Computed values

rev-vdW-DF2 gives MgAu$_2$F$_{12}$ (P$\bar{4}$m2) (at 1.5 gigapascals) a V/N of 15 Å³ per atom.

PET-OMat-S (machine-learned potential) gives Pd$_2$AgSn (P4/mmm) a V/N of 17 Å³ per atom.

r2SCAN gives DyCr2Ge2 (I4/mmm) a V/N of 18 Å³ per atom.

PET-OMAD-S (machine-learned potential) predicts that YZnSb (P6$_3$/mmc) has a V/N of 22 Å³ per atom.

r2SCAN gives ScTi$_{13}$N$_{16}$ (P4/mmm) a V/N of 10 Å³ per atom.

r2SCAN gives HfVMn (Imma) a V/N of 16 Å³ per atom.

r2SCAN gives Mg$_3$La$_4$Sn (R$\bar{3}$m) a V/N of 31 Å³ per atom.

PET-OMAD-S (machine-learned potential) gives Cs$_2$Hg$_2$S$_3$ (C2/m) a V/N of 31 Å³ per atom.